When PdEu2Si3 (space group P6/mmm) is calculated with PBE+U, the unit-cell volume (12 atoms) is 269.5 Å³.
When Ti2CuAl3 (space group Cm) is calculated with EAM (force field), the cell volume (12 atoms) is 195.3 Å³ and the volume per atom is 16.27 Å³.
We ran PBEsol on Lu2La2N3F3 (space group Pm) and found that its unit cell volume is 154.1 Å³ and its number of formula units Z is 1.
When MnPb2O3 (space group Immm) is calculated with HSEsol (remark: not the ground state), the cell volume (12 atoms) is 181.7 Å³.